First-principles data

AuK$_3$Se$_2$ (space group R$\bar{3}$c, No. 167)
functional: HSE
calculated minimum vertical gap between the valence and conduction bands: 3.27 eV
calculated electronic band gap E$_g$ with SOC included: 3.02 eV
calculated smallest same-k valence-to-conduction gap with SOC: 3.12 eV